Calculated properties

Q: What does BEEF-vdW give for the Co1 Cu1 Ni2(112̄0) surface (R3̄m) (7.4 Å film)?
A: The N(E) within ~0.2 eV of EF is 1.137 states/eV per atom, the spin polarization ratio near the Fermi energy is -69.59 % and the maximum local spin moment is 1.911 Bohr magnetons.

Q: What does DFT (r2SCAN) give for Ca2 Co2 N1 Si1 (Immm) (-1.5% biaxial strain in the (010) plane)?
A: The N(E) within ~0.2 eV of EF is 0.472 states/eV per atom, the total energy per atom referenced to zero strain is 4.474 meV atom⁻¹ and the mean in-plane normal stress in the tension-positive convention is -2.869 GPa.

Task: estimate the DFT (LDA) result for LaYPdCu (F-43m).
Answer: N(E) within ~0.2 eV of EF 0.842 states/eV per atom

Task: estimate the DFT (r2SCAN) result for C2 Si1 Ti1 (Pmm2).
Answer: N(E) within ~0.2 eV of EF 0.344 states/eV per atom and ⟨vF⟩ 5.131 10⁵ m/s

Task: estimate the DFT-PBEsol result for MnIn2AlO6 (R3).
Answer: N(E) within ~0.2 eV of EF 0.377 states/eV per atom, spin polarization ratio near the Fermi energy 99.99 % and maximum local spin moment 3.245 Bohr magnetons

Q: What does r2SCAN+SOC give for Rh1 Sb1 V1 (F4̄3m) (at 7.5 GPa)?
A: The N(E) within ~0.2 eV of EF is 0.681 states/eV per atom, the maximum local spin moment is 1.221 Bohr magnetons and the highest atom-resolved orbital moment mL in absolute value is 0.019 Bohr magnetons.

Task: estimate the hybrid DFT (HSE06) result for Al3 Co4 Ni2 (P3̄m1).
Answer: N(E) within ~0.2 eV of EF 0.323 states/eV per atom, spin polarization ratio near the Fermi energy -25.63 % and maximum local spin moment 1.735 Bohr magnetons

Q: What does DFT-PBEsol give for Ni5GeSi (P4/mmm)?
A: The N(E) within ~0.2 eV of EF is 0.251 states/eV per atom.

Q: What does r2SCAN-L give for Se1 V1 (P6₃/mmc) (+2% uniaxial strain along [0001], other dimensions held) (remark: not the ground state)?
A: The N(E) within ~0.2 eV of EF is 0.287 states/eV per atom, the ⟨vF⟩ is 2.507 10⁵ m/s, the spin polarization ratio near the Fermi energy is 16.09 % and the maximum local spin moment is 2.579 Bohr magnetons.

Q: What does DFT (r2SCAN) give for Fe6 Ga1 Tl1 (P4/mmm) (+0.75% biaxial strain in the (001) plane)?
A: The N(E) within ~0.2 eV of EF is 0.562 states/eV per atom, the spin polarization ratio near the Fermi energy is -37.02 %, the maximum local spin moment is 2.743 Bohr magnetons, the orbital part of the moment on the most strongly magnetic element is 0.063 Bohr magnetons, the total energy per atom referenced to zero strain is 0.689 meV atom⁻¹ and the mean in-plane normal stress in the tension-positive convention is 0.774 GPa.

Q: What does N12 give for CaIn4Zn2 (I4/mmm)?
A: The N(E) within ~0.2 eV of EF is 0.346 states/eV per atom.

Task: estimate the HSEsol+SOC result for Au5 Ta1 (P4/mmm).
Answer: N(E) within ~0.2 eV of EF 0.357 states/eV per atom

Q: What does DFT-PBEsol give for H3 K1 Pt1 (P6₃/mmc) (remark: doubtful)?
A: The N(E) within ~0.2 eV of EF is 0.084 states/eV per atom.

Q: What does vdW-DF3-opt1 give for Al1 Ga3 La4 (Cm) (+2% biaxial strain in the (001) plane, other dimensions held)?
A: The N(E) within ~0.2 eV of EF is 1.107 states/eV per atom.

Task: estimate the DFT (LDA) result for Ag1 Ti1 (Cmme) (on the lattice of MgTi).
Answer: N(E) within ~0.2 eV of EF 0.870 states/eV per atom and ⟨vF⟩ 2.241 10⁵ m/s

Q: What does DFT-PBEsol give for Co1 Ni2 Ru1 (Imm2) (+0.75% uniaxial strain along [001])?
A: The N(E) within ~0.2 eV of EF is 1.480 states/eV per atom, the ⟨vF⟩ is 2.207 10⁵ m/s, the spin polarization ratio near the Fermi energy is -12.65 %, the maximum local spin moment is 1.539 Bohr magnetons, the total energy per atom referenced to zero strain is 0.454 meV atom⁻¹ and the σ (uniaxial, tension positive) is 2.220 GPa.

Q: What does r2SCAN+rVV10 give for Ir1 Mn1 O4 (P2/m) (+2% biaxial strain in the (100) plane) (remark: doubtful)?
A: The N(E) within ~0.2 eV of EF is 0.317 states/eV per atom, the spin polarization ratio near the Fermi energy is 83.26 %, the maximum local spin moment is 2.912 Bohr magnetons, the total energy per atom referenced to zero strain is 9.737 meV atom⁻¹ and the mean in-plane normal stress in the tension-positive convention is 6.900 GPa.

Q: What does DFT (r2SCAN) give for Ag1 In4 Ni1 (P4/mmm)?
A: The N(E) within ~0.2 eV of EF is 0.351 states/eV per atom, the direction-averaged ωp is 6.967 eV, the ωp (basal plane) is 7.253 eV, the unscreened plasma frequency along c is 6.357 eV, the directionally averaged resistivity–mean free path product is 11.08 10⁻¹⁶ Ω m² and the basal-plane ρλ is 10.38 10⁻¹⁶ Ω m².

Task: estimate the OFR2 result for Zr2S (P63/mmc) (+0.75% uniaxial strain along [0001]).
Answer: N(E) within ~0.2 eV of EF 0.443 states/eV per atom, total energy per atom referenced to zero strain 0.773 meV atom⁻¹ and σ (uniaxial, tension positive) 1.593 GPa

Task: estimate the AM05 result for Al1 Ga3 Y4 (P4/mmm).
Answer: N(E) within ~0.2 eV of EF 0.416 states/eV per atom

Task: estimate the MS-B86bl result for Ag1 F6 Te1 (Fm3̄m) (+2.4% biaxial strain in the (111) plane).
Answer: N(E) within ~0.2 eV of EF 0.192 states/eV per atom, total energy per atom referenced to zero strain 1.237 meV atom⁻¹ and mean in-plane normal stress in the tension-positive convention 0.527 GPa

Task: estimate the DFT (r2SCAN) result for Ni2 Si3 W1 (R3m).
Answer: N(E) within ~0.2 eV of EF 0.410 states/eV per atom

Q: What does DFT (r2SCAN) give for Cr3 Ga1 (Pm3̄n)?
A: The N(E) within ~0.2 eV of EF is 0.671 states/eV per atom.

Q: What does GAM give for the Ni2 Ru1 W1(1 0 0) surface (I4̄m2) (5.5 Å film)?
A: The N(E) within ~0.2 eV of EF is 1.253 states/eV per atom.